Calculated properties

formula; symmetry; theory; distance to the next valence band [eV]
NaTlCdCl6; #163; r²SCAN+rVV10; 0.00
K2HgBr2F2; #139; r²SCAN+rVV10; 0.42
CaBePH; #156; r2SCAN; 0.66
Na2CdTe2; #72; r²SCAN+rVV10; 0.02